DFT results

Se0.49Sb0.34Ge0.17 glass
functional: r²SCAN+rVV10
remark: a learned potential made the glass
density: 5.177 g/cm³
Young's modulus: 23.138 GPa
mean coordination: 2.757
mean bond length: 2.608 Å
formation energy: -0.118 eV/atom

barium gold magnesium silicide BaAuMg2Si [I4mm, No. 107]
functional: r2SCAN meta-GGA
density: 5.576 g/cm³
mean distance to the nearest neighbour: 2.846 Å
lattice constant a: 4.581 Å
lattice constant c: 11.67 Å
mean distance from the Mg site to its 4 nearest neighbours: 2.803 Å

Cs2RbSbTe3 [Pnma, No. 62], no spin
functional: r²SCAN+rVV10
density: 4.05 g/cm³
cohesive energy: 2.75 eV/atom

cobalt ruthenium oxide CoRu2O6 [Cmmm, No. 65]
functional: r²SCAN+U
density: 6.33 g/cm³

zinc vanadium fluoride ZnVF5 [C2/c, No. 15]
functional: r²SCAN+U
remark: elastically unstable
density: 4.02 g/cm³

CaGe(BO3)2 [R-3, No. 148]
functional: r2SCAN meta-GGA
density: 3.82 g/cm³
energy above competing phases: 6 meV/atom
cohesive energy: 6.14 eV/atom

titanium tin antimonide Ti4SnSb [I4mm, No. 107]
functional: r2SCAN meta-GGA
density: 6.28 g/cm³
energy above competing phases: 21 meV/atom
cohesive energy: 4.54 eV/atom
states at Fermi level: 0.53 per eV per atom

hafnium zirconium nitride HfZrN [Cmmm, No. 65]
functional: r2SCAN meta-GGA
density: 9.97 g/cm³
energy above competing phases: 9 meV/atom
cohesive energy: 6.98 eV/atom
states at Fermi level: 0.41 per eV per atom

amorphous Hf77Ti13Si10 oxide
functional: r²SCAN+rVV10
remark: a learned potential made the glass
density: 8.03 g/cm³

PrThCo2C2 [P-4m2]
functional: r2SCAN meta-GGA
density: 8.45 g/cm³
states at Fermi level: 0.553 per eV per atom

YAlTeO6 [P-31c, No. 163]
functional: r2SCAN meta-GGA
density: 5.28 g/cm³
energy above competing phases: -11 meV/atom
cohesive energy: 5.60 eV/atom

intermetallic BaPd2Sn2 [P4/nmm, No. 129]
functional: r2SCAN meta-GGA
density: 7.95 g/cm³

intermetallic Fe4Pd5 [I4/mmm, No. 139]
functional: r2SCAN meta-GGA
density: 10.02 g/cm³
mean distance from Pd to its 12 nearest neighbours: 2.713 Å

ordered Ta3W1.5Mo0.5 [P21/m, No. 11]
functional: r2SCAN meta-GGA
density: 16.93 g/cm³
energy above competing phases: 21 meV/atom
cohesive energy: 7.82 eV/atom
states at Fermi level: 0.88 per eV per atom

Si0.76Zr0.15Al0.09O1.96 glass
functional: r²SCAN+rVV10
remark: a learned potential made the glass
density: 2.658 g/cm³
Young's modulus: 68.245 GPa
mean coordination of the cations: 4.193
mean bond length: 1.707 Å
formation energy: -3.050 eV/atom

intermetallic Pd2AgAl [P4/mmm, No. 123]
functional: r2SCAN meta-GGA
density: 9.59 g/cm³
energy above competing phases: 2 meV/atom
cohesive energy: 4.29 eV/atom
states at Fermi level: 0.28 per eV per atom

Ca7Hf(BO3)6 [R-3, No. 148]
functional: r2SCAN meta-GGA
density: 3.43 g/cm³
energy above competing phases: 15 meV/atom
cohesive energy: 6.56 eV/atom

cesium calcium oxide CsCa3O [P4/nmm, No. 129]
functional: r2SCAN meta-GGA
density: 2.01 g/cm³
energy above competing phases: 285 meV/atom
cohesive energy: 2.96 eV/atom
states at Fermi level: 0.54 per eV per atom

gallium selenide GaSe2 [P1, No. 1]
functional: r²SCAN+rVV10
density: 4.97 g/cm³

titanium oxide TiO2 [Pmmn, No. 59]
functional: GGA-PBEsol
density: 3.800 g/cm³
mean distance to the nearest neighbour: 1.860 Å
lattice constant a: 2.999 Å
lattice constant b: 3.714 Å
experiment: TiO2 (rutile, P42/mnm): density 4.25 g/cm³ (synthetic)

Se0.74Ge0.14As0.12 glass
functional: r²SCAN+rVV10
remark: a learned potential made the glass
density: 4.184 g/cm³
Young's modulus: 12.708 GPa
mean coordination: 2.400
mean bond length: 2.387 Å
formation energy: -0.082 eV/atom

MgGa2S4 [Cmcm]
functional: r2SCAN meta-GGA
density: 3.921 g/cm³
mean distance to the nearest neighbour: 2.415 Å
lattice constant a: 3.579 Å
lattice constant b: 11.79 Å
lattice constant c: 11.72 Å
mean distance from the S site to its first shell of neighbours: 2.545 Å

strontium bismuth telluride Sr8Bi2Te5 [I4/mmm, No. 139]
functional: r²SCAN+rVV10
density: 4.79 g/cm³
energy above competing phases: 136 meV/atom
cohesive energy: 3.80 eV/atom
states at Fermi level: 0.10 per eV per atom

HfSe2S [P-1]
functional: rev-vdW-DF2
density: 6.90 g/cm³
energy above competing phases: -10 meV/atom